PBEsol+DMFT predicts that AuNb [Pmma] (at the lattice parameters of NbPt) has an electronic specific heat coefficient of 3.518 mJ/(mol K²).
PBEsol+DMFT predicts that FeB-type TiSi [Pnma] (-0.5% biaxial strain parallel to (001)) has an electronic specific heat coefficient of 1.388 mJ/(mol K²).
PBEsol+DMFT gives CdCoRhSc [Imm2] an electronic specific heat coefficient of 11.128 mJ/(mol K²).
PBEsol+DMFT predicts that a (010) film of MnB4 (about 11 Å thick) has an electronic specific heat coefficient of 9.220 mJ/(mol K²).